{"formula": "CNi₂", "sg": "Pnnm", "xc": "CHGNet 0.3.0 (machine-learned potential)", "cell volume V [Å³]": 57.57, "number of formula units Z": 2}